{"formula": "InS", "sg": "Pnnm, no. 58", "case": "free holes", "xc": "PBEsol on HSE06 bands", "remark": "The mobility isn't shown to be converged with the carriers' mesh of wavevectors", "drift mobility μd at room temperature [cm2/V·s]": 72, "weighted carrier mobility at room temperature [cm2/V·s]": 76, "carrier diffusion coefficient at room temperature [cm²/s]": 1.9, "transport relaxation time τ at room temperature [fs]": 24, "transport effective mass at room temperature [mₑ]": 0.58, "multivalley density of states effective mass (300 K) [mₑ]": 1.0}